| Compound | Space group | Theory | Result |
|---|---|---|---|
| InCrSbO6 | P42nm | r2SCAN+U | conventional cell volume 202.7 Å³; number of formula units Z 2; volume per atom 11.26 Å³ |
| NiPtSi | P4/nmm, #129 | DFT-HSE06 | conventional cell volume (Z = 2) 75.10 Å³ |
| MgY2Ag | P4/mmm | PET-OMat-S (machine-learned potential) | conventional cell volume 102.4 Å³; number of atoms in the cell 4 |
| Ag<sub>3</sub>Mg<sub>9</sub>Sr | C2/m, #12 | DFT-r2SCAN | conventional cell volume (26 atoms) 576.2 Å³; volume per atom 22.16 Å³ |
| AgCTi<sub>2</sub> | Cmcm, #63 | DFT-r2SCAN | conventional cell volume 222.9 Å³; number of atoms in the cell 16; volume per atom 13.93 Å³ |
| Rb3KCr2O5 | C2/c | PBE+U | conventional cell volume 909.5 Å³; number of atoms in the cell 44 |
| Br<sub>2</sub>CdClK | P2<sub>1</sub>/m, #11 | WC | conventional cell volume (10 atoms) 306.6 Å³ |
| GaRh<sub>3</sub> | Fmmm, #69 | DFT-PBEsol | conventional cell volume (16 atoms) 216.8 Å³; volume per atom 13.55 Å³ |
| KCeI₄ | #12 | r2SCAN+rVV10 | conventional cell volume 553.7 Å³; number of atoms in the cell 12 |
| Al<sub>7</sub>Cu<sub>2</sub>Hf<sub>3</sub> | R-3m, #166 | DFT-PBEsol | conventional cell volume (hexagonal axes, Z = 3) 573.2 Å³; volume per atom 15.92 Å³ |
| CN<sub>2</sub>TiW<sub>2</sub> | Amm2, #38 | DFT-PBEsol | conventional cell volume 119.9 Å³; number of atoms in the cell 12 |
| Au<sub>4</sub>HfMn | C2/m, #12 | SevenNet-l3i5 (machine-learned potential) | conventional cell volume (Z = 2) 217.7 Å³; volume per atom 18.15 Å³ |